Compound; Symmetry; Method; Electronic heat capacity coefficient γ [mJ/(mol K²)]
TiRhAuSn; F-43m; PBEsol+DMFT; 8.016
CrV3P4; Pm; PBEsol+DMFT; 12.568